Computed values

r2SCAN+rVV10 gives BiRhS2 (space group P3m1) a C_abs/V of a small sphere in water (400–700 nm) of 14 μm²/μm³ and a C_abs/V of a small sphere in water (700–1350 nm) of 5.0 μm²/μm³.

r2SCAN + SOC gives Fr2MnCl4 (space group I4/mmm) an anisotropy constant K of 0.023 MJ/m³ and a magnetic anisotropy ΔE of 0.032 meV per magnetic atom.

r2SCAN predicts that InAl7As7P (space group Cm) (-1.5% biaxial strain in the (100) plane) has an atomic volume of 22.7 A^3/atom.

HSE06 gives CuHg2GaS4 (space group Cm) an atomic volume of 23.2 A^3/atom.

r2SCAN predicts that Sr5W2N7 (space group P-1) has a me* (DOS) of 2.1 m_0, a conduction-band effective DOS at 300 K of 7.5e+19 cm⁻³, an energy separation to the next conduction band of 0.06 eV, a mh of 13 m_0, a valence-band density-of-states effective mass of 8.7 m_0 and a VB effective density of states at 300 K of 6.4e+20 cm⁻³.

r2SCAN predicts that Fe2Co3Ge (space group P-3m1) has a magnetization of 1.83 T and a spin polarization at the Fermi level of 39 %.

mBEEF gives Sc4NiPt3Cu4Sn4 (space group P-43m) (+3% biaxial strain in (001), no Poisson relaxation) a density of states within about 0.4 eV of the Fermi energy of 0.363 states/eV per atom.

HSE06@PBE gives the cubic boron arsenide(110) surface (film thickness 22.0 Å) a CBM depth below vacuum of 4.37 eV.

r2SCAN+U gives SrFeF4 (space group C2/c) a magnetization of 0.54 T.

r2SCAN predicts that Ce8Re13B12 (space group R-3m) has a formation energy of -0.42 eV/atom.

r2SCAN+rVV10 predicts that Hf2Zr3P2Te4 (space group R-3m) has an exfoliation energy normalised by in-plane area of 22.8 meV/Å², an exfoliation energy of 26 meV atom⁻¹, a N(EF) of the monolayer of 0.24 per eV per atom, a monolayer band overlap of 0.65 eV and a work function of the layer of 5.19 eV.

r2SCAN gives MgAlON (space group Pca21) (remark: signs depend on the cell's orientation) an electrooptic constant r33 of -2.64 pm/V, an electrooptic constant r23 of 1.03 pm/V, an electrooptic constant r13 of 1.01 pm/V, an electrooptic constant r42 of 0.81 pm/V and an electrooptic constant r51 of 0.75 pm/V.

r2SCAN+rVV10 with HSE06 band edges gives HfSeS on WSeS a ΔEc (top layer relative to the bottom layer) of -0.725 eV.

r2SCAN predicts that La2CoNi2 (space group C2/m) has a formation energy of -0.13 eV/atom.

a photovoltaic cell's simulation (drift-diffusion from r2SCAN and HSE06, with an input set by hand) gives holmium(III) sulfide (space group Pnma) (light: sun, lifetime: 1, gap: HSE06, bands: semilocal, shift: 0.33) (remark: with an input set by hand) a photovoltaic efficiency η in sunlight of 6.84 %, an open-circuit voltage under solar illumination of 0.77 V, a short-circuit current density Jsc normalized to solar irradiance of 118 mA/W and a solar cell fill factor in sunlight of 75 %.

r2SCAN+rVV10 predicts that Nb2SiS10 (space group P21212) has a pressure coefficient of the band gap dE_g/dP of -49.3 meV/GPa, a calculated bandgap volume deformation potential αV of 0.66 eV, a calculated aV (lowest direct gap) of 0.52 eV, a slope of ln(magnetic moment) vs. ln(volume) of 0.31 and a bulk modulus of 13.3 GPa.

HSE06 predicts that neutral antisite phosphorus on the arsenic sublattice (site 2 of 4) in Al2PAs (space group R3m) (48-atom host supercell, chemical potentials taken from the elemental phases) (remark: doubtful: it includes the strain energy of another functional's geometry) has a formation energy E_f of -0.20 eV.

PBEsol predicts that BaEu4Mg (space group P4/mmm) has a min. optical phonon freq. at Γ (imag. as negative) of 38.24 cm^-1.

r2SCAN+rVV10 gives the 121Sb Mössbauer spectrum of Ag2AuSbTe4 (space group P2/m) an isomer shift at Sb nuclei (InSb standard) of -5.31 mm/s, a nuclear quadrupole coupling constant of antimony of -0.61 mm/s, a principal EFG component Vzz at the Sb site of 1.40 ×10²¹ V/m² and an asymmetry parameter η of the Sb EFG tensor of 0.39.

HSE06 + SOC gives holes in CaSnN2 (space group R-3m) a thermopower S with 1e+18 carriers/cm³ at 600 K of 770 μV/K, a thermopower S with 1e+19 carriers/cm³ at 600 K of 572 μV/K, a thermopower S with 1e+20 carriers/cm³ at 600 K of 375 μV/K and a thermopower S with 1e+21 carriers/cm³ at 600 K of 189 μV/K.

r2SCAN+U+rVV10 gives TlMnSnBr5 (space group C2/c) a me* of 1.10 m_0.

HSE06 predicts that Ca2SrHf2O7 (space group I4/mmm) has a min. optical phonon freq. at Γ (imag. as negative) of -110.8 cm^-1.

r2SCAN gives ErPtAl (space group Pnma) a formation energy of -1.28 eV/atom.

r2SCAN gives Pd4Pt4Al (space group I4/mmm) an average Bader volume of Pd of 14.9 Å^3, an average Bader volume of Pt of 17.0 Å^3 and an average Bader volume of Al of 5.7 Å^3.